Simulation summary

| Compound | Space group | Theory | Magnetic moment [μB/formula unit] |
|---|---|---|---|
| AgGa2PSe2 | I-4m2 | r2SCAN+rVV10 | 0.00 |